C$_5$FeO$_5$ [C2/c], under an applied pressure of 3 GPa
functional: HSE06+BSE
energy of the first bright exciton: 2.691 eV

palladium selenate [C2/c], uniaxial strain ∥ [100]: +3.6%
functional: HSE06+BSE
energy of the first bright exciton: 2.864 eV